Computed values

Crystal; Symmetry; Method; Remark; Result
Li2CeHfSe4; P2/m; r²SCAN; -; Fermi-level density of states 0.39 per eV per atom
KCdPaCl6; P-31c; r2SCAN+rVV10; -; "electric field gradient (EFG) V_zz at potassium nuclei 0.82 ×10²¹ V/m²; η_Q(K) 0.00; K quadrupolar coupling constant C_Q (absolute value) 1.19 MHz; highest NQR transition frequency for K 0.595 MHz; electric field gradient (EFG) V_zz at cadmium nuclei 2.20 ×10²¹ V/m²; η_Q(Cd) 0.00"
NaMg2GaTe4(101) surface; I-42m; r2SCAN+rVV10; perhaps lowered by a distortion; specific surface energy 0.42 J/m²
VMoMnFeAl; R3m; r²SCAN; -; "d_NN(V–Mn) 2.56 Å; d_NN(Mn–Fe) 2.58 Å; d_NN(Mo–Fe) 2.58 Å; d_NN(Fe–Al) 2.59 Å"